First-principles data

crystal & method & remark & lattice component of the thermal conductivity at room temperature [W/(m K)] \\
\hline
amorphous Co72Ta12B11Fe5 & r2SCAN & a learned potential made the glass; this method failed its lab check & 0.76 \\